First-principles data

Calculations on tetragonal Ta4C (space group I41/amd) with GGA-PBEsol yield a lowest optical-branch frequency at the BZ center (negative for an imaginary mode) of 29.42 cm-1.
Calculations on monoclinic BaPtV2O8 (space group C2/m) with r²SCAN yield an energy separation ΔE to the next valence band of 0.33 eV.
Calculations on the (100) surface plane of CsCl-type AgZn (outermost layer Zn, subsurface Ag) with r²SCAN yield a work function Φ of 3.8 eV.
With r2SCAN+rVV10 with HSE06 band edges, we obtain for S vacancy in Cs3Pr2PmS6 (space group C2/m) (site 4i at 0.23 0 0.69) (remark: further charges may be stable) a zero-phonon line for hole capture in charge state +1 of 1.97 eV, a lattice reorganization energy λ (h⁺ capture, initial q = +1) of 0.65 eV, an average phonon energy for hole capture in charge state +1 of 21 meV, a lower bound on the Huang–Rhys factor S for hole capture in charge state +1 of 30.6, a classical barrier for nonradiative hole capture in charge state +1 of 0.68 eV and a peak photon energy emitted if hole capture by the +1 charge state is radiative of 1.32 eV.